{"compound": "α-quartz GeO₂", "space_group": "P3₁21, no. 152", "method": "optB86b-vdW", "cell volume V (9 atoms) [Å³]": 121.1, "volume per atom [Å³]": 13.46}